## BaMgO2 (space group P4/nmm), N on O's site, site 2c at 0.25 0.25 0.66
r2SCAN with HSE06 band edges results
no-phonon line energy for hole trapping by the defect in charge state -1: 2.52 eV
relaxation energy E_rel (hole capture, initial charge -1): 0.76 eV
mean phonon energy of the q → q + 1 hole-capture transition with q = -1: 42 meV
HR factor S, lower limit (h⁺ capture, charge state -1): 18.0
classical hole capture barrier (q = -1): 1.01 eV
emission maximum assuming radiative hole capture by a center of charge -1: 1.76 eV